Computed values

According to r²SCAN, largely disordered BaZr on amorphous ZrO2 (remark: a learned potential made the glass) has a work function of the parted electrode of 2.548 eV and a unrelaxed work of separation of 3.331 J/m².

At the r²SCAN level, AlSi on amorphous HfO2 (remark: a learned potential made the glass) shows a work function of the parted electrode of 4.164 eV and a unrelaxed work of separation of 2.355 J/m².

At the r²SCAN level, crystalline Mo3AlN4 on an a-Al2O3 substrate, interfacial oxygen 2 nm⁻² (remark: a learned potential made the glass) shows a work function of the parted electrode of 4.794 eV and a unrelaxed work of separation of 2.945 J/m².

At the r²SCAN level, FePd on an a-ZrO2 substrate (remark: a learned potential made the glass) shows a work function of the parted electrode of 4.618 eV and a unrelaxed work of separation of 1.174 J/m².

At the r²SCAN level, largely disordered Sc3Ni on an a-Al2O3 substrate, interfacial oxygen 7 nm⁻² (remark: a learned potential made the glass) shows a work function of the parted electrode of 3.158 eV.

At the r²SCAN level, crystalline Cu on an a-ZrO2 substrate, interfacial oxygen 2 nm⁻² (remark: a learned potential made the glass) shows a work function of the parted electrode of 5.913 eV and a unrelaxed work of separation of 2.299 J/m².